First-principles data

crystal	symmetry	functional	remark	result
NbRuSrBaO$_6$	P6$_3$/mmc, No. 194	r2SCAN meta-GGA	-	total magnetic moment 0.00 μB per formula unit
Hg2SnS4	I-42m	r2SCAN+rVV10	-	total magnetic moment 0.00 μB/formula unit
CuBi2MnO6	C2/m	BEEF-vdW	not the ground state	total spin moment 3.98 μB per formula unit
Pd$_5$Hf$_3$Na$_2$	P4mm, No. 99	r2SCAN+rVV10	-	total magnetic moment 0.00 μB per formula unit
Ce3Al	P63/mmc	vdW-DF3-opt2	-	net magnetic moment 1.66 μB/formula unit
CsCuFeF6	C2/c	PBE+U	-	total spin moment per formula unit 0.00 μB
UBa$_2$O$_5$	Pnma, No. 62	r2SCAN meta-GGA	-	total magnetic moment 0.00 μB per formula unit
CaIn5Pb2	P4/mmm	r2SCAN meta-GGA	-	net moment 0.00 μB per formula unit